At the r2SCAN level, SrMg5Pd2 in Immm shows a reflectivity at 450 nm of 69 %, a reflectivity at 550 nm of 79 %, a reflectivity at 633 nm of 81 % and a reflectivity at 650 nm of 82 %.

According to r2SCAN, Sc2WRu3 in Cmmm, No. 65 has a reflectivity at 450 nm of 56 %, a reflectivity at 550 nm of 57 %, a reflectivity at 633 nm of 58 % and a reflectivity at 650 nm of 58 %.

At the r2SCAN level, V2B in Fddd shows a reflectivity at 450 nm of 55 %, a reflectivity at 550 nm of 58 %, a reflectivity at 633 nm of 58 % and a reflectivity at 650 nm of 59 %.

At the r2SCAN level, Ba2Pd2Al in C2/c shows a reflectivity at 450 nm of 46 %, a reflectivity at 550 nm of 52 %, a reflectivity at 633 nm of 57 % and a reflectivity at 650 nm of 57 %.

According to r2SCAN, Hf2TiIrAu2Al3 in Amm2 has a reflectivity at 450 nm of 50 %, a reflectivity at 550 nm of 50 %, a reflectivity at 633 nm of 53 % and a reflectivity at 650 nm of 54 %.

At the r2SCAN level, La2Sn5 in Cmmm, No. 65 shows a reflectivity at 450 nm of 62 %, a reflectivity at 550 nm of 61 %, a reflectivity at 633 nm of 66 % and a reflectivity at 650 nm of 66 %.

At the r2SCAN level, ScPt5 in Cmmm, No. 65 shows a reflectivity at 450 nm of 59 %, a reflectivity at 550 nm of 59 %, a reflectivity at 633 nm of 60 % and a reflectivity at 650 nm of 60 %.

According to r2SCAN, La6Zn5Ga in Cmmm, No. 65 has a reflectivity at 450 nm of 62 %, a reflectivity at 550 nm of 63 %, a reflectivity at 633 nm of 59 % and a reflectivity at 650 nm of 59 %.

At the r2SCAN level, MgPdIn5 in P4/mmm, No. 123 shows a reflectivity at 450 nm of 80 %, a reflectivity at 550 nm of 84 %, a reflectivity at 633 nm of 84 % and a reflectivity at 650 nm of 83 %.

At the r2SCAN level, Li8AuCd3 in Cm, No. 8 shows a reflectivity at 450 nm of 58 %, a reflectivity at 550 nm of 69 %, a reflectivity at 633 nm of 85 % and a reflectivity at 650 nm of 86 %.

At the r2SCAN level, Y2Pd5Ge2 in P4/mmm, No. 123 shows a reflectivity at 450 nm of 52 %, a reflectivity at 550 nm of 58 %, a reflectivity at 633 nm of 66 % and a reflectivity at 650 nm of 65 %.

According to r2SCAN, ordered Mg0.5Zn2.5Au2 in C2/m, No. 12 has a reflectivity at 450 nm of 78 %, a reflectivity at 550 nm of 76 %, a reflectivity at 633 nm of 77 % and a reflectivity at 650 nm of 77 %.

At the r2SCAN level, YNiSb in P6_3/mmc, No. 194 shows a reflectivity at 450 nm of 33 %, a reflectivity at 550 nm of 43 %, a reflectivity at 633 nm of 48 % and a reflectivity at 650 nm of 49 %.

At the r2SCAN level, ZrMnSb2 in P-3m1, No. 164 shows a reflectivity at 450 nm of 48 %, a reflectivity at 550 nm of 47 %, a reflectivity at 633 nm of 46 % and a reflectivity at 650 nm of 46 %.

At the r2SCAN level, La2RuIrP2O2 in P-4m2 shows a reflectivity at 450 nm of 33 %, a reflectivity at 550 nm of 39 %, a reflectivity at 633 nm of 39 % and a reflectivity at 650 nm of 39 %.

At the r2SCAN level, Ba2InGa3Sn4 in P-4m2 shows a reflectivity at 450 nm of 63 %, a reflectivity at 550 nm of 61 %, a reflectivity at 633 nm of 58 % and a reflectivity at 650 nm of 58 %.

At the r2SCAN level, Hf6AuAs2 in P-62m shows a reflectivity at 450 nm of 49 %, a reflectivity at 550 nm of 53 %, a reflectivity at 633 nm of 56 % and a reflectivity at 650 nm of 57 %.

At the r2SCAN level, ScPdPtAl in F-43m shows a reflectivity at 450 nm of 34 %, a reflectivity at 550 nm of 38 %, a reflectivity at 633 nm of 66 % and a reflectivity at 650 nm of 69 %.

At the r2SCAN level, Pd2CuAg in R3m, No. 160 shows a reflectivity at 450 nm of 57 %, a reflectivity at 550 nm of 60 %, a reflectivity at 633 nm of 62 % and a reflectivity at 650 nm of 62 %.

According to r2SCAN, PrZn2Al2 in I4/mmm has a reflectivity at 450 nm of 60 %, a reflectivity at 550 nm of 55 %, a reflectivity at 633 nm of 57 % and a reflectivity at 650 nm of 57 %.

At the r2SCAN level, CaPtAuGe2 in P4/nmm, No. 129 shows a reflectivity at 450 nm of 49 %, a reflectivity at 550 nm of 54 %, a reflectivity at 633 nm of 59 % and a reflectivity at 650 nm of 59 %.

At the r2SCAN level, CuAu6Sn in C2/m shows a reflectivity at 450 nm of 54 %, a reflectivity at 550 nm of 69 %, a reflectivity at 633 nm of 76 % and a reflectivity at 650 nm of 77 %.

According to r2SCAN, Pt3Cu2 in R-3m, No. 166 has a reflectivity at 450 nm of 62 %, a reflectivity at 550 nm of 66 %, a reflectivity at 633 nm of 71 % and a reflectivity at 650 nm of 72 %.

According to r2SCAN, Sr2Ag5Ga3 in P-4m2, No. 115 has a reflectivity at 450 nm of 65 %, a reflectivity at 550 nm of 69 %, a reflectivity at 633 nm of 69 % and a reflectivity at 650 nm of 68 %.